Simulation summary

When V2TaNbO8 (space group Imm2) (-1.6% uniaxial strain along [010]) is calculated with PBE, the calculated band gap is 0.00 eV.
When AgScTh2Se6 (space group P2_1/c, no. 14) is calculated with HSE06, the calculated least direct gap is 1.54 eV.